Calculated properties

Na2IBr (P4/mmm) | DFT-PBEsol | shear modulus (Hill average) 10.18 GPa | Young's modulus (Hill average) 25.84 GPa | highest zone-centre vibration of the computed cell 167.6 cm⁻¹ | energy of mixing from NaI and NaBr in the Fm-3m structure 20.98 meV/atom | Poisson's ratio (Hill average) 0.270 | longitudinal speed of sound in a polycrystal 3.025 km/s
Ga2AlBN4 (P-42m, tetragonal), +2.25% biaxial strain in the (001) plane, other dimensions held | DFT-PBEsol | computed smallest direct gap 2.615 eV
K3BP2 (C2/c, monoclinic) | r²SCAN+rVV10 | density 1.86 g/cm³ | energy above competing phases -90 meV/atom | cohesive energy 3.24 eV/atom [measured: K3BP2 (monoclinic): density = 1.802 g/cm³ (single crystal, X-ray density)]
NbBr3F2 (I-4, tetragonal) | r²SCAN+rVV10 | magnetic moment 0.0 μB/atom